DFT results

Calculations on Fe₄CoRhSi₂ (space group P4̄m2) with DFT (r2SCAN) yield a Fermi-level DOS projected onto Fe 3d orbitals (per eV per Fe atom) of 0.47, a Fermi-level DOS projected onto Co 3d orbitals (per eV per Co atom) of 0.53, a Fermi-level DOS projected onto Rh 4d orbitals (per eV per Rh atom) of 0.49 and a Fermi-level DOS projected onto Si 3p orbitals (per eV per Si atom) of 0.19.
With DFT (r2SCAN), we obtain for YPtSn₂ (space group Cmcm) a Fermi-level DOS projected onto Y 4d orbitals (per eV per Y atom) of 0.48, a Fermi-level DOS projected onto Pt 5d orbitals (per eV per Pt atom) of 0.18, a Fermi-level DOS projected onto Sn 5s orbitals (per eV per Sn atom) of 0.059 and a Fermi-level DOS projected onto Sn 5p orbitals (per eV per Sn atom) of 0.18.
Calculations on La₁₂AlSi₅ (space group Immm) with DFT (r2SCAN) yield a Fermi-level DOS projected onto La 5d orbitals (per eV per La atom) of 0.91, a Fermi-level DOS projected onto La 4f orbitals (per eV per La atom) of 0.078, a Fermi-level DOS projected onto Al 3p orbitals (per eV per Al atom) of 0.24 and a Fermi-level DOS projected onto Si 3p orbitals (per eV per Si atom) of 0.16.
With DFT (r2SCAN), we obtain for ScCuAuIn (space group F4̄3m) a Fermi-level DOS projected onto Sc 3d orbitals (per eV per Sc atom) of 0.77, a Fermi-level DOS projected onto Cu 3d orbitals (per eV per Cu atom) of 0.092, a Fermi-level DOS projected onto Au 5d orbitals (per eV per Au atom) of 0.072, a Fermi-level DOS projected onto In 5s orbitals (per eV per In atom) of 0.024 and a Fermi-level DOS projected onto In 5p orbitals (per eV per In atom) of 0.31.
With r2SCAN+rVV10, we obtain for Cs2CeThSe4 (space group P2/m) a Fermi-level DOS projected onto Ce 5d orbitals (per eV per Ce atom) of 0.93, a Fermi-level DOS projected onto Ce 4f orbitals (per eV per Ce atom) of 2.00, a Fermi-level DOS projected onto Th 6d orbitals (per eV per Th atom) of 1.57, a Fermi-level DOS projected onto Th 5f orbitals (per eV per Th atom) of 0.33 and a Fermi-level DOS projected onto Se 4p orbitals (per eV per Se atom) of 0.075.
Calculations on Nd₄Ni₃O₁₀ (space group P2₁/c) with r2SCAN+U yield a Fermi-level DOS projected onto Nd 5d orbitals (per eV per Nd atom) of 0.008, a Fermi-level DOS projected onto Ni 3d orbitals (per eV per Ni atom) of 0.20 and a Fermi-level DOS projected onto O 2p orbitals (per eV per O atom) of 0.13.
With DFT (r2SCAN), we obtain for ScNi₃ (space group Pm3̄m) a Fermi-level DOS projected onto Sc 3d orbitals (per eV per Sc atom) of 0.17 and a Fermi-level DOS projected onto Ni 3d orbitals (per eV per Ni atom) of 0.81.
With DFT (r2SCAN), we obtain for Zr₆RhBi (space group Pm3̄) a Fermi-level DOS projected onto Zr 4d orbitals (per eV per Zr atom) of 1.21, a Fermi-level DOS projected onto Rh 4d orbitals (per eV per Rh atom) of 0.35, a Fermi-level DOS projected onto Bi 6s orbitals (per eV per Bi atom) of 0.019 and a Fermi-level DOS projected onto Bi 6p orbitals (per eV per Bi atom) of 0.15.
Calculations on Ca₃NiZn₃ (space group C2/m) with DFT (r2SCAN) yield a Fermi-level DOS projected onto Ca 3d orbitals (per eV per Ca atom) of 0.56, a Fermi-level DOS projected onto Ni 3d orbitals (per eV per Ni atom) of 0.46 and a Fermi-level DOS projected onto Zn 3d orbitals (per eV per Zn atom) of 0.006.
With DFT (r2SCAN), we obtain for Y3Cu (space group Cmcm) a Fermi-level DOS projected onto Y 4d orbitals (per eV per Y atom) of 0.87 and a Fermi-level DOS projected onto Cu 3d orbitals (per eV per Cu atom) of 0.081.
Calculations on Ba₄Cu (space group I4/m) with DFT (r2SCAN) yield a Fermi-level DOS projected onto Ba 5d orbitals (per eV per Ba atom) of 0.90 and a Fermi-level DOS projected onto Cu 3d orbitals (per eV per Cu atom) of 0.058.
With DFT (r2SCAN), we obtain for Ca₂Cu₃Si (space group Cm) a Fermi-level DOS projected onto Ca 3d orbitals (per eV per Ca atom) of 0.41, a Fermi-level DOS projected onto Cu 3d orbitals (per eV per Cu atom) of 0.099 and a Fermi-level DOS projected onto Si 3p orbitals (per eV per Si atom) of 0.63.
Calculations on Ca2SnAs2 (space group P4/mbm) with r2SCAN+rVV10 yield a Fermi-level DOS projected onto Ca 3d orbitals (per eV per Ca atom) of 0.26, a Fermi-level DOS projected onto Sn 5s orbitals (per eV per Sn atom) of 0.27, a Fermi-level DOS projected onto Sn 5p orbitals (per eV per Sn atom) of 0.21, a Fermi-level DOS projected onto As 4s orbitals (per eV per As atom) of 0.016 and a Fermi-level DOS projected onto As 4p orbitals (per eV per As atom) of 0.93.
With r2SCAN+rVV10, we obtain for Cs₂HgOH (space group P2₁/m) a Fermi-level DOS projected onto Hg 5d orbitals (per eV per Hg atom) of 0.002, a Fermi-level DOS projected onto O 2p orbitals (per eV per O atom) of 0.057 and a Fermi-level DOS projected onto H 1s orbitals (per eV per H atom) of 0.055.
Calculations on BaLa₂TiO₅ (space group Immm) with r2SCAN+U yield a Fermi-level DOS projected onto Ba 5d orbitals (per eV per Ba atom) of 0.079, a Fermi-level DOS projected onto La 5d orbitals (per eV per La atom) of 0.046, a Fermi-level DOS projected onto La 4f orbitals (per eV per La atom) of 0.013, a Fermi-level DOS projected onto Ti 3d orbitals (per eV per Ti atom) of 0.030 and a Fermi-level DOS projected onto O 2p orbitals (per eV per O atom) of 0.004.
Calculations on BaPdPtAl₅ (space group Imm2) with DFT (r2SCAN) yield a Fermi-level DOS projected onto Ba 5d orbitals (per eV per Ba atom) of 0.30, a Fermi-level DOS projected onto Pd 4d orbitals (per eV per Pd atom) of 0.12, a Fermi-level DOS projected onto Pt 5d orbitals (per eV per Pt atom) of 0.16 and a Fermi-level DOS projected onto Al 3p orbitals (per eV per Al atom) of 0.26.